calcium metaniobate (No. 12); DFT-r2SCAN; electron Frohlich coupling: 3.22; electron polaron binding: 247 meV; electron polaron mass: 3.3 m_e; hole Frohlich coupling: 3.58; hole polaron binding: 289 meV; mean longitudinal polar phonon: 75 meV
amorphous SbTeSeS (atomic ratio Sb:Te:Se:S = 14:13:64:9); r2SCAN+rVV10 (remark: a learned potential made the glass; this method failed its lab check; its conductivities tend to be low); Allen-Feldman thermal conductivity at 300 K: 0.140 W/(m K); thermal diffusivity at 300 K: 0.110 mm²/s